Y2MgCoC (P4/mmm) / r2SCAN / bulk modulus 85 GPa
DyNi2Ge2 (I4/mmm) / r2SCAN / 450 nm reflectance 40 % / 550 nm reflectance 38 % / 633 nm reflectance 42 % / 650 nm reflectance 44 %
Cu8Si (I4/mmm) / r2SCAN / small-sphere absorption in water over the 400–700 nm range 26 μm²/μm³ / small-sphere absorption in water over the 700–1350 nm range 1.5 μm²/μm³
L12 Pd3Cu / r2SCAN / PDOS(EF) of palladium 4d orbitals per eV per atom of Pd 1.26 / PDOS(EF) of copper 3d orbitals per eV per atom of Cu 0.14